triclinic Rb₂Ga₂O(PO₄)₂ (space group P-1) / r²SCAN / formation enthalpy -2.35 eV/atom